Within PET-OMat-S (machine-learned potential), wurtzite CdS [P63mc, #186] is found to have a unit cell volume of 104.7 Å³ and a number of formula units Z of 2.
SnGeS3 [P21/c] was studied in PBE+D3, where its unit cell volume equals 477.4 Å³ and its number of formula units Z equals 4.
cubic Cu2Sb [Fm-3m, #225] was studied in SevenNet-l3i5 (machine-learned potential), where its unit cell volume (Z = 4) equals 223.5 Å³.
Within PET-OMat-S (machine-learned potential), rhombohedral ordered Sc0.5In0.5N [R-3m, #166] is found to have a unit cell volume (hexagonal axes, 12 atoms) of 147.4 Å³ and a volume per atom of 12.28 Å³.
monoclinic Sb2Te3 [C2/m, #12] was studied in vdW-DF2, where its unit cell volume equals 386.6 Å³ and its number of atoms in the cell equals 10.
tetragonal WSi2 [I4/mmm] was studied in PBE, where its unit cell volume (Z = 2) equals 82.06 Å³.
Hf3NbC4 [Pmmm] was studied in PET-OMAD-S (machine-learned potential), where its unit cell volume (8 atoms) equals 95.07 Å³.
wurtzite LiBr was studied in r²SCAN, where its unit cell volume equals 100.2 Å³ and its number of formula units Z equals 2.
Nb3WAl2B2 [P3m1] was studied in PBEsol, where its unit cell volume equals 116.9 Å³ and its number of atoms in the cell equals 8.
hexagonal InCu2 [P6/mmm, #191] was studied in PBE, where its unit cell volume (3 atoms) equals 46.81 Å³.
Within r²SCAN, trigonal YRu2O6 [P-31m, #162] is found to have a unit cell volume (9 atoms) of 111.2 Å³ and a volume per atom of 12.36 Å³.
Within LDA, monoclinic CdP2O6 [C2/c, #15] is found to have a unit cell volume of 451.0 Å³, a number of formula units Z of 4 and a volume per atom of 12.53 Å³.
Within MACE-MPA-0 (machine-learned potential), orthorhombic MnCoSi [Pnma, #62] is found to have a unit cell volume (Z = 4) of 143.5 Å³.
Within r²SCAN, hexagonal Mn3OsH [P63/mmc, #194] is found to have a unit cell volume (10 atoms) of 113.6 Å³.
trigonal SrInFeF6 [P3m1, #156] was studied in HSE06, where its unit cell volume (Z = 1) equals 130.3 Å³.
rhombohedral YIn3Ge4O14 [R-3m, #166] was studied in HSE06, where its unit cell volume (hexagonal axes, 66 atoms) equals 699.7 Å³.